DFT results

compound; space group; functional; lattice thermal conductivity in r2SCAN at 300 K in the best direction [W/(m K)]
Ba2ZnGe2O7; P-421m; r²SCAN; 2.46